Simulation summary

Crystal & Symmetry & Case & Theory & Remark & Result & observed \\
\hline
cubic Fe$_{3}$O$_{4}$ & - & under 20 GPa & r2SCAN meta-GGA & doubtful: the run may have ended in a false, metastable or unconverged electronic or spin state & largest local magnetic moment (spin contribution) 3.928 μ_B & Fe3O4 (Fd-3m) at ambient pressure: ordered moment 4 μB (powder, for Fe, 298 K, A (tetrahedral) site, room temperature uncertain) \\
CaAu2Ge2 & I4/mmm & As substituting for Ge, 1 in 10 & r2SCAN meta-GGA & - & mean density of states in a window of roughly ±0.4 eV centred on E$_{F}$ 0.282 states/eV per atom & - \\
Cu2Au4AlSn & R-3m & - & r2SCAN meta-GGA & - & small-sphere absorption in water over the 400–700 nm range 16 μm²/μm³; small-sphere absorption in water over the 700–1350 nm range 3.3 μm²/μm³ & - \\
orthorhombic Bi$_{2}$TeO$_{6}$ & Cmce & valence-band holes & r2SCAN + SOC & - & peak τ-scaled power factor σS²/τ at 300 K 16 ×10¹⁰ W/(m K² s); peak τ-scaled power factor σS²/τ at 600 K 26 ×10¹⁰ W/(m K² s); peak τ-scaled power factor σS²/τ at 900 K 32 ×10¹⁰ W/(m K² s) & - \\